Simulation summary

compound & space group & system & functional & remark & result & experimental value \\
\hline
tetragonal YPtAl$_{6}$ & P4/mmm & - & DFT (r2SCAN) & - & E$_{hull}$ 58 meV per atom; E$_{coh}$ per atom 4.50 eV per atom; Fermi-level density of states 0.20 per eV per atom; γ$_{band}$ 3.84 mJ/(mol K²); crystallographic density D$_{x}$ 4.92 g/cm³; E$_{form}$ (SOC) -0.580 eV per atom & - \\
La3MgO & Cmmm & - & r2SCAN+rVV10 & - & E$_{hull}$ 52 meV per atom; E$_{coh}$ per atom 4.75 eV per atom; Fermi-level density of states 0.78 per eV per atom; γ$_{band}$ 9.15 mJ/(mol K²); crystallographic density D$_{x}$ 5.63 g/cm³ & - \\
cubic CaMgNi$_{4}$ & F-43m & - & PBEsol+DMFT at 600 K with a fixed double counting & - & magnetic-ion contribution to the states at the poorer edge of the DMFT gap (0 if there is no gap or a wide band sets it) 0.00 %; electronic heat capacity coefficient by DMFT 27.42 mJ/(mol K²) & - \\
monoclinic ordered Hf$_{0.5}$Ti$_{0.5}$MoN$_{2}$ & C2/m & (010) facet, 4.3-Å-thick slab & PBEsol+DMFT & - & Sommerfeld parameter γ 7.328 mJ/(mol K²) & - \\
tetragonal Yb$_{7}$Ni$_{4}$Sn$_{13}$ & P4/m & - & DFT (r2SCAN) & - & E$_{hull}$ 0.0 meV per atom; E$_{coh}$ per atom 3.69 eV per atom; Fermi-level density of states 0.71 per eV per atom; γ$_{band}$ 40.3 mJ/(mol K²); crystallographic density D$_{x}$ 8.89 g/cm³; E$_{form}$ (SOC) -0.557 eV per atom & - \\
orthorhombic Co$_{2}$(TeO$_{3}$)F$_{2}$ & Pnma & - & r2SCAN+U & - & heat capacity C$_{v}$ at 50 K 27.2 J/(mol K); heat capacity C$_{v}$ at 100 K 77.6 J/(mol K); heat capacity C$_{v}$ at 200 K 136.8 J/(mol K); heat capacity C$_{v}$ at 298 K 163.2 J/(mol K); heat capacity C$_{v}$ at 600 K 188.0 J/(mol K); heat capacity C$_{v}$ at 1000 K 195.2 J/(mol K) & - \\
ScHfInN & P-6m2 & - & r2SCAN, harmonic & - & high-to-low edge ratio of the lowest-lying vibrational band gap at the r2SCAN level (1 if no gap opens) 1.07; zero-point energy (r2SCAN) 45.9 meV per atom; r2SCAN vibrational entropy at 298 K 110.8 J/(mol K) & - \\
cubic Fe$_{2}$AlGe & Fm-3m & - & PBEsol+DMFT & - & Sommerfeld parameter γ 13.812 mJ/(mol K²) & - \\
rhombohedral CdInPSe & R3m & - & PET-OMAD-S (machine-learned potential) & - & wavenumber of the lowest-lying optical phonon at the Brillouin zone centre (negative if imaginary) 42.75 1/cm; direction-averaged CLTE at 300 K 5.423 ×10⁻⁶ K⁻¹; Grüneisen parameter at 300 K 0.640; C$_{p}$ at 300 K 93.76 J/(mol K); entropy at 298.15 K 148.64 J/(mol K) & - \\
orthorhombic LaMgIn$_{2}$ & Cmcm & - & DFT (r2SCAN) & - & E$_{hull}$ 30 meV per atom; E$_{coh}$ per atom 3.12 eV per atom; Fermi-level density of states 0.52 per eV per atom; γ$_{band}$ 4.92 mJ/(mol K²); crystallographic density D$_{x}$ 6.04 g/cm³ & - \\
Sr6ZnBi2 & P-62m & - & r2SCAN+rVV10 & - & E$_{hull}$ 43 meV per atom; E$_{coh}$ per atom 2.70 eV per atom; Fermi-level density of states 0.47 per eV per atom; γ$_{band}$ 9.99 mJ/(mol K²); crystallographic density D$_{x}$ 4.88 g/cm³; E$_{form}$ (SOC) -0.634 eV per atom & - \\
CV2 & P-3m1 & - & PBEsol+DMFT & - & Sommerfeld parameter γ 3.147 mJ/(mol K²) & VC0.5 (alloy, orthorhombic, Pbcn): Sommerfeld coefficient 2.27 mJ/(mol K²) \\
tetragonal Pd$_{7}$AuSb$_{2}$ & I4/mmm & - & DFT (r2SCAN) & - & E$_{hull}$ 71 meV per atom; E$_{coh}$ per atom 4.02 eV per atom; Fermi-level density of states 0.35 per eV per atom; γ$_{band}$ 8.3 mJ/(mol K²); crystallographic density D$_{x}$ 11.11 g/cm³; E$_{form}$ (SOC) -0.290 eV per atom & - \\
tetragonal Dy$_{2}$Au$_{2}$Sn & P4$_{2}$/mnm & - & DFT (r2SCAN) & 4f levels left out & E$_{hull}$ 40 meV per atom; Fermi-level density of states 0.33 per eV per atom; γ$_{band}$ 3.95 mJ/(mol K²); crystallographic density D$_{x}$ 12.04 g/cm³; E$_{form}$ (SOC) -0.945 eV per atom & - \\
trigonal Ta$_{2}$NbTe$_{4}$Se$_{2}$ & P3m1 & - & r2SCAN+rVV10 & - & E$_{hull}$ 63 meV per atom; E$_{coh}$ per atom 4.89 eV per atom; Fermi-level density of states 0.45 per eV per atom; γ$_{band}$ 9.63 mJ/(mol K²); crystallographic density D$_{x}$ 7.79 g/cm³ & - \\
orthorhombic K$_{2}$AgSb & Cmcm & - & r2SCAN+rVV10 & - & phonon contribution to the entropy (T = 50 K) 38.0 J/(mol K); phonon contribution to the entropy (T = 100 K) 87.6 J/(mol K); phonon contribution to the entropy (T = 200 K) 150.8 J/(mol K); phonon contribution to the entropy (T = 298 K) 189.2 J/(mol K); phonon contribution to the entropy (T = 600 K) 258.4 J/(mol K); phonon contribution to the entropy (T = 1000 K) 309.2 J/(mol K) & - \\
Cs3RbPu2Br9 & C2/m & - & r2SCAN+rVV10 & - & E$_{hull}$ 28 meV per atom; E$_{coh}$ per atom 3.57 eV per atom; Fermi-level density of states 0.43 per eV per atom; γ$_{band}$ 15.2 mJ/(mol K²); crystallographic density D$_{x}$ 4.53 g/cm³; E$_{form}$ (SOC) -1.942 eV per atom & - \\
amorphous Hf88Zr12 oxide & - & - & r2SCAN+rVV10 & a learned potential made the glass & vibrational entropy (300 K) 2.42 k_B per atom; zero-point energy per atom 67.6 meV per atom & - \\
a-Fe-B-Mo (16 at.% B and 10 at.% Mo, balance Fe) & - & - & DFT (r2SCAN) & a learned potential made the glass & vibrational entropy (300 K) 3.15 k_B per atom; zero-point energy per atom 45.5 meV per atom & - \\
monoclinic Fe$_{2}$Ge$_{3}$O$_{8}$ & C2/m & - & r2SCAN+U & - & phonon contribution to the entropy (T = 50 K) 9 J/(mol K); phonon contribution to the entropy (T = 100 K) 42 J/(mol K); phonon contribution to the entropy (T = 200 K) 127 J/(mol K); phonon contribution to the entropy (T = 298 K) 209 J/(mol K); phonon contribution to the entropy (T = 600 K) 398 J/(mol K); phonon contribution to the entropy (T = 1000 K) 555 J/(mol K) & - \\
hexagonal Mn$_{4}$ZnGeN$_{2}$ & P-6m2 & - & DFT (r2SCAN) & - & E$_{hull}$ 58 meV per atom; E$_{coh}$ per atom 3.83 eV per atom; Fermi-level density of states 0.41 per eV per atom; γ$_{band}$ 7.84 mJ/(mol K²); crystallographic density D$_{x}$ 6.55 g/cm³ & - \\
Nb2TcOs & Fm-3m & - & r2SCAN, harmonic, at constant volume & - & harmonic phonon specific heat C$_{ph}$ at 298 K using the r2SCAN functional 94.4 J/(mol K) & - \\
triclinic K$_{8}$As$_{2}$O & P-1 & - & r2SCAN+rVV10 & - & E$_{hull}$ 69 meV per atom; E$_{coh}$ per atom 2.09 eV per atom; Fermi-level density of states 0.04 per eV per atom; γ$_{band}$ 1.0 mJ/(mol K²); crystallographic density D$_{x}$ 1.95 g/cm³ & - \\
6H-perovskite Ba$_{3}$FeRu$_{2}$O$_{9}$ & - & - & r2SCAN+U & - & heat capacity C$_{v}$ at 50 K 60 J/(mol K); heat capacity C$_{v}$ at 100 K 146 J/(mol K); heat capacity C$_{v}$ at 200 K 256 J/(mol K); heat capacity C$_{v}$ at 298 K 308 J/(mol K); heat capacity C$_{v}$ at 600 K 354 J/(mol K); heat capacity C$_{v}$ at 1000 K 368 J/(mol K) & - \\
orthorhombic SrIrO$_{4}$ & Pbcm & - & DFT (r2SCAN) & - & heat capacity C$_{v}$ at 50 K 21.0 J/(mol K); heat capacity C$_{v}$ at 100 K 52.2 J/(mol K); heat capacity C$_{v}$ at 200 K 94.2 J/(mol K); heat capacity C$_{v}$ at 298 K 116.4 J/(mol K); heat capacity C$_{v}$ at 600 K 139.2 J/(mol K); heat capacity C$_{v}$ at 1000 K 145.8 J/(mol K) & - \\
Hf3NbPd8 & Immm & - & PBEsol+DMFT & - & Sommerfeld parameter γ 15.71 mJ/(mol K²) & - \\
KSrMg4 & F-43m & - & DFT (r2SCAN) & - & wavenumber of the lowest-lying optical phonon at the Brillouin zone centre (negative if imaginary) 106.6 1/cm; direction-averaged CLTE at 300 K 25.20 ×10⁻⁶ K⁻¹; Grüneisen parameter at 300 K 1.356; C$_{p}$ at 300 K 151.98 J/(mol K); entropy at 298.15 K 235.80 J/(mol K) & - \\
cubic Sr$_{3}$PbSe$_{4}$ & Pm-3m & - & r2SCAN+rVV10, harmonic & - & high-to-low edge ratio of the lowest-lying vibrational band gap at the r2SCAN level (1 if no gap opens) 1; zero-point energy (r2SCAN) 20.5 meV per atom; r2SCAN vibrational entropy at 298 K 345.6 J/(mol K) & - \\
CuTiS3 & Pnma & - & DFT (r2SCAN) & - & E$_{hull}$ 73 meV per atom; E$_{coh}$ per atom 4.43 eV per atom; Fermi-level density of states 0.54 per eV per atom; γ$_{band}$ 6.35 mJ/(mol K²); crystallographic density D$_{x}$ 3.60 g/cm³ & - \\
tetragonal SrMg$_{8}$Ag$_{4}$ & I4/mmm & - & DFT (r2SCAN) & - & E$_{hull}$ 23 meV per atom; E$_{coh}$ per atom 2.23 eV per atom; Fermi-level density of states 0.48 per eV per atom; γ$_{band}$ 14.6 mJ/(mol K²); crystallographic density D$_{x}$ 4.23 g/cm³ & - \\
trigonal Co$_{2}$Al$_{2}$Si & P-3m1 & uniaxially strained by +2% along [0001] & PBEsol+DMFT & - & Sommerfeld parameter γ 8.675 mJ/(mol K²) & - \\
HfZrFe & C2/m & - & DFT (r2SCAN) & - & E$_{hull}$ 161 meV per atom; E$_{coh}$ per atom 5.55 eV per atom; Fermi-level density of states 0.77 per eV per atom; γ$_{band}$ 5.46 mJ/(mol K²); crystallographic density D$_{x}$ 9.61 g/cm³; E$_{form}$ (SOC) 0.013 eV per atom & - \\